Simulation summary

compound	space group	method	remark	result	experimental value
ScY3Te6	R-3	r2SCAN+rVV10	-	energy above hull (E_hull) 84 meV per atom; cohesive energy 4.77 eV per atom; volumetric mass density 5.18 g/cc; ΔE_f with SOC -1.531 eV per atom	-
KNiPO4·H2O	Pmn21	r2SCAN+U	-	energy above hull (E_hull) 0.0 meV per atom; volumetric mass density 3.26 g/cc	-
AlKRb2F6	Fm-3m	r2SCAN	-	energy above hull (E_hull) 0.0 meV per atom; cohesive energy 4.57 eV per atom; volumetric mass density 3.60 g/cc	density = 3.554 g/cm³ (elpasolite, single crystal, 293 K, X-ray density, single-crystal X-ray diffraction)
InLa5Se8	I-4	r2SCAN+rVV10	-	energy above hull (E_hull) 16 meV per atom; cohesive energy 5.38 eV per atom; volumetric mass density 6.33 g/cc	-
Al2Se3	Cc	r2SCAN	-	energy above hull (E_hull) 0.0 meV per atom; cohesive energy 3.96 eV per atom; volumetric mass density 3.81 g/cc	density = 3.91 g/cm³ (monoclinic); Al2Se3 (phase not stated): cohesive energy = 3.93 eV per atom (heats of formation)
Ta2NpN5	Cmcm	r2SCAN	-	energy above hull (E_hull) 80 meV per atom; cohesive energy 6.80 eV per atom; volumetric mass density 10.04 g/cc; ΔE_f with SOC -1.287 eV per atom	-
C14H10ClN3O3S	P-1	r2SCAN+rVV10	-	energy above hull (E_hull) 353 meV per atom; cohesive energy 5.06 eV per atom; volumetric mass density 1.61 g/cc	-
La3UO6Cl3	P63/m	r2SCAN	-	energy above hull (E_hull) 0.0 meV per atom; cohesive energy 6.39 eV per atom; volumetric mass density 6.38 g/cc; ΔE_f with SOC -3.478 eV per atom	-
MnPbKBr6	P-31c	r2SCAN+U+rVV10	-	energy above hull (E_hull) 84 meV per atom; volumetric mass density 4.24 g/cc; ΔE_f with SOC -1.120 eV per atom	-
FeB-type CuYb	-	r2SCAN	One structure of this formula that might lie lower, YbCu (a second form in space group Pnma, with 40 atoms in its primitive cell), went uncalculated, so the energy above the hull may be too low	energy above hull (E_hull) 0.0 meV per atom	-
Sn3PoSe8	R-3m	r2SCAN+rVV10	-	energy above hull (E_hull) 12 meV per atom; cohesive energy 3.22 eV per atom; volumetric mass density 6.02 g/cc; ΔE_f with SOC -0.317 eV per atom	-
RbPbMoF6	Imma	r2SCAN+U	-	energy above hull (E_hull) 31 meV per atom; volumetric mass density 5.05 g/cc; ΔE_f with SOC -2.727 eV per atom	-
MoInBaF6	P-3	r2SCAN+U	-	energy above hull (E_hull) 111 meV per atom; volumetric mass density 4.82 g/cc	-
RbGeVSe3	P21/m	r2SCAN+rVV10	-	energy above hull (E_hull) 31 meV per atom; cohesive energy 3.90 eV per atom; volumetric mass density 4.72 g/cc	-
PbNpBr6	R-3	r2SCAN+rVV10	-	energy above hull (E_hull) 0.0 meV per atom; cohesive energy 3.51 eV per atom; volumetric mass density 5.60 g/cc; ΔE_f with SOC -1.359 eV per atom	-
Rb(UO2)2(C2O4)2(OH)·2H2O	P21/m	r2SCAN+U	-	energy above hull (E_hull) 67 meV per atom; volumetric mass density 3.85 g/cc	-
MnNa2Cl4	Pbam	r2SCAN+U	-	energy above hull (E_hull) 8 meV per atom; volumetric mass density 2.55 g/cc	density = 2.53 g/cm³ (Sr2PbO4 type, single crystal, flotation in toluene)
Cu2PrNaF8	I422	r2SCAN	4f levels left out	energy above hull (E_hull) 9 meV per atom; volumetric mass density 4.69 g/cc; total magnetization excluding 4f moments 0.00 μB per formula unit	-
PbAc3Ga5O14	P321	r2SCAN	-	energy above hull (E_hull) 0.0 meV per atom; cohesive energy 5.47 eV per atom; volumetric mass density 7.41 g/cc; ΔE_f with SOC -2.525 eV per atom	-
C12H12N2O2S2Zn	Fdd2	r2SCAN+rVV10	-	energy above hull (E_hull) 209 meV per atom; cohesive energy 4.83 eV per atom; volumetric mass density 1.84 g/cc	-
stannite InZn2CuS4	I-42m	r2SCAN	-	energy above hull (E_hull) 5 meV per atom; cohesive energy 3.44 eV per atom; volumetric mass density 4.46 g/cc	-
ThTl4Se4	C2/m	r2SCAN+rVV10	-	energy above hull (E_hull) 0.0 meV per atom; cohesive energy 3.95 eV per atom; volumetric mass density 8.10 g/cc; ΔE_f with SOC -0.948 eV per atom	-
HfCrCuS4	P2/m	r2SCAN	-	energy above hull (E_hull) 88 meV per atom; cohesive energy 4.82 eV per atom; volumetric mass density 5.33 g/cc; ΔE_f with SOC -1.164 eV per atom	-
strontium selenite (SrSeO3)	Pnma	r2SCAN	-	energy above hull (E_hull) 0.0 meV per atom; cohesive energy 4.62 eV per atom; volumetric mass density 4.65 g/cc	-
C16H20O2	P-1	r2SCAN+rVV10	-	energy above hull (E_hull) 133 meV per atom; cohesive energy 4.80 eV per atom; volumetric mass density 1.31 g/cc	-
GaNa5Ge2	P21/m	r2SCAN	-	energy above hull (E_hull) 0.0 meV per atom; cohesive energy 2.19 eV per atom; volumetric mass density 2.61 g/cc	-
AlHgCl4	P-1	r2SCAN+rVV10	-	energy above hull (E_hull) 2 meV per atom; cohesive energy 3.10 eV per atom; volumetric mass density 3.87 g/cc; ΔE_f with SOC -1.476 eV per atom	-
SrGeOSe2	P212121	r2SCAN	-	energy above hull (E_hull) 0.0 meV per atom; cohesive energy 4.36 eV per atom; volumetric mass density 4.45 g/cc	density = 4.6 g/cm³ (orthorhombic, X-ray diffraction)
C14H13AgClN5O4	P21/m	r2SCAN+rVV10	-	energy above hull (E_hull) 510 meV per atom; cohesive energy 4.67 eV per atom; volumetric mass density 1.95 g/cc	-
PbHg2S2I2	P4/mbm	r2SCAN+rVV10	-	energy above hull (E_hull) 0.0 meV per atom; cohesive energy 2.40 eV per atom; volumetric mass density 7.25 g/cc; ΔE_f with SOC -0.415 eV per atom	PbHg2S2I2 (tetragonal): density = 7.349 g/cm³ (X-ray density)
Al2CoSe4	R-3m	r2SCAN+rVV10	-	energy above hull (E_hull) 42 meV per atom; cohesive energy 4.08 eV per atom; volumetric mass density 4.45 g/cc	-
Bi3NaO4Br2	Amm2	r2SCAN	-	energy above hull (E_hull) 0.0 meV per atom; cohesive energy 3.62 eV per atom; volumetric mass density 7.38 g/cc; ΔE_f with SOC -1.296 eV per atom	-